Calculated properties

r²SCAN+rVV10 gives KAgAmTe3 (space group Cmcm, #63) a DOS at EF of 0.51 per eV per atom.
r²SCAN+U gives NiS3O9 (space group Cc, #9) a magnetic moment of 0.00 Bohr magnetons per atom.
hybrid DFT (HSE06) gives MnOSe (space group Pnma, #62) an electronic dielectric constant of 11.4, an index of refraction of 3.37, a birefringence of 1.698, a reflectivity below the band gap of 0.295 and an electronic polarizability volume of 8.68 Å³ per formula unit.
DFT (r2SCAN) gives NdCuSb2 (space group P4/nmm, #129) an ωp of 4.89 eV, an rms Fermi velocity ⟨v_F²⟩^(1/2) of 8.40 ×10⁵ m/s, a figure of merit ρ0λ of 20.5 ×10⁻¹⁶ Ω m², a lowest free-carrier plasma energy of 1.84 eV, a maximum plasma energy ħω_p of 5.85 eV and a resistivity–mean free path product along the best axis of 14.9 ×10⁻¹⁶ Ω m².
DFT (r2SCAN) gives LaCuSi (space group P63/mmc, #194) a density ρ of 5.93 g/cc, a decomposition energy (negative if stable) of -41 meV/atom, a cohesive energy per atom of 4.83 eV atom⁻¹ and a density of states at the Fermi level of 0.30 per eV per atom.
hybrid DFT (HSE06) gives GeSi2As3 (space group C2/m, #12) a theoretical Eg (direct) of 1.54 eV and a theoretical band gap including spin-orbit coupling of 1.24 eV.
r²SCAN+rVV10 predicts that BaSrIr2Si2 (space group P4mm) has a theoretical band gap including spin-orbit coupling of 0.00 eV.
r²SCAN+rVV10 gives Rb2PrCl5 (space group Pnma, #62) a mean atomic volume of 29.3 Å³ per atom.
r²SCAN with spin–orbit coupling predicts that holes in K2(OH)Br (space group P21/m) (remark: The holes are so heavy that they may hop rather than move in bands, which the calculation assumes) has a maximum power factor per unit relaxation time (PF/τ) at 300 K of 6.2 ×10¹⁰ W/(m K² s), a maximum power factor per unit relaxation time (PF/τ) at 600 K of 5.8 ×10¹⁰ W/(m K² s) and a maximum power factor per unit relaxation time (PF/τ) at 900 K of 4.9 ×10¹⁰ W/(m K² s).
hybrid DFT (HSE06) predicts that Ba2Al3O6F (space group P-1, #2) has a theoretical bandgap of 6.05 eV.
DFT (r2SCAN) predicts that Hf10Ga6C (space group P-31m, #162) has a formation energy per atom of -0.62 eV atom⁻¹.
DFT (r2SCAN) predicts that Mg14AgAl (space group P4/mmm, #123) has an imaginary part of the interband dielectric function at 0.5 eV of 150, an imaginary part of the interband dielectric function at 0.75 eV of 88, an imaginary part of the interband dielectric function at 1 eV of 47, an imaginary part of the interband dielectric function at 1.25 eV of 32, an imaginary part of the interband dielectric function at 1.5 eV of 25 and an imaginary part of the interband dielectric function at 2 eV of 9.0.
DFT (r2SCAN) gives YMgAlS4 (space group Imma, #74) (at 300 K) a cubic anharmonicity of the forces at classical thermal amplitudes as a percentage of the harmonic term of 18, a Γ_4ph as a percentage of Γ_total for heat-carrying phonons of 7 and a wave-like tunneling share of κL in percent of 5.
r²SCAN+rVV10 predicts that amorphous 68.3SnO2·24.2In2O3·7.5WO3 (remark: a learned potential made the glass) has a density ρ of 6.63 g/cc.
TASK predicts that Be2CuGaTe4 (space group I-42m, #121) has a conduction-band effective mass of 0.35 m_e.
r²SCAN+rVV10 gives K4SiSe4 (space group P42/nmc, #137) a bulk modulus of 22 GPa.
r²SCAN+U gives Fe2AlVO6 (space group P1, #1) a density ρ of 4.82 g/cc and a decomposition energy (negative if stable) of 45 meV/atom.
DFT (r2SCAN) predicts that a (010) slab of CaNiIn2 (space group Cmcm, #63) (no spin) has a work function of 2.76 eV.
DFT (r2SCAN) predicts that KCd(CO3)F (space group P-6c2, #188) has a n (E ⊥ c) of 1.629 and a n (E ∥ c) of 1.500.
r²SCAN+U+rVV10 predicts that Mn3In2Br8 (space group C2/m, #12) has a m*h,a of 0.93 m_e, a hole effective mass along b of 2.1 m_e and an effective mass of holes along c* of 2.2 m_e.
DFT (r2SCAN) predicts that Cu3Ag (space group C2/m, #12) has an ωp of 8.18 eV, an rms Fermi velocity ⟨v_F²⟩^(1/2) of 11.0 ×10⁵ m/s, a figure of merit ρ0λ of 8.33 ×10⁻¹⁶ Ω m², a lowest free-carrier plasma energy of 8.03 eV, a maximum plasma energy ħω_p of 8.43 eV and a resistivity–mean free path product along the best axis of 8.01 ×10⁻¹⁶ Ω m².
r²SCAN+rVV10 predicts that PtSnSe4 (space group P2/m, #10) (at 300 K) has a phonon frequency below which 50% of the heat is carried for a grain size of 100 nm of 67 cm^-1 and a phonon frequency below which 90% of the heat is carried for a grain size of 100 nm of 119 cm^-1.
MACE-MPA-0 (machine-learned potential) gives Ca4BiTe2Br (space group I4/mmm, #139) a mean atomic volume of 32.9 Å³ per atom.
hybrid DFT (HSE06) predicts that CsInSb (space group C2/m) has a theoretical bandgap of 0.58 eV.